DFT results

linear response in r2SCAN predicts that MgZn2-type ScTc2 (spin-orbit: if heavy) has an electron-phonon coupling λ of 1.70.
r2SCAN+rVV10 predicts that FrMnSe2 (space group C2/c) has a hole mass (along c) of 0.85 m_e, a hole mass (along b) of 3.9 m_e and a hole mass (normal to the bc plane) of 5.5 m_e.
r²SCAN predicts that K3In2RhO6 (space group C2/m) has an energy above hull of 13 meV/atom, a cohesive energy of 4.11 eV/atom and a density of 5.46 g/cm³.
r²SCAN predicts that CaAgBiS3 (space group P21/m) has a mean Bader charge (Ag) of 0.26 e, a mean Bader charge (Ca) of 1.55 e, a mean Bader charge (Bi) of 1.37 e and a mean Bader charge (S) of -1.06 e.
GGA-PBEsol gives LiMg4Cu4Ge4 (space group P-43m) (wavelength: 633, thickness: 10) a redness a* of -10, a yellowness b* of -26, a chroma C* of 28, a share of sunlight that a flat surface absorbs of 38 %, a transmittance of daylight through a film 10 nm thick of 50 % and a width of the hyperbolic range of photon energy of 0.00 eV.
r²SCAN gives CuGaSeS (space group Cc) (remark: signs depend on the cell's orientation) a piezoelectric stress coefficient (e31) of -0.01 C/m², a piezoelectric stress coefficient (e32) of 0.01 C/m², a piezoelectric stress coefficient (e33) of 0.00 C/m² and a piezoelectric stress coefficient (e35) of 0.01 C/m².
HSE gives Sc2IrCu (space group Fm-3m) a density of states within about 0.2 eV of the Fermi level of 0.433 states/eV per atom and a mean Fermi velocity of 5.908 10⁵ m/s.
r2SCAN+U predicts that Sr4CuRh2O9 (space group C2) has a mean Bader charge (Sr) of 1.62 e, a mean Bader charge (Cu) of 1.05 e, a mean Bader charge (Rh) of 1.51 e and a mean Bader charge (O) of -1.17 e.